Computed values

MgZnO2 (P3m1)
functional: r2SCAN shifted to the HSE06 gap
direct absorption edge (α = 1 μm⁻¹): 3.61 eV
theoretical optical absorption onset relative to Eg: 0.02 eV
direct absorption edge (α = 10 μm⁻¹): 4.32 eV
direct contribution to the absorption coefficient at 589 nm: 0.00 per μm
ideal PCE at 0.5 μm absorber thickness (direct transitions only): 0.8 %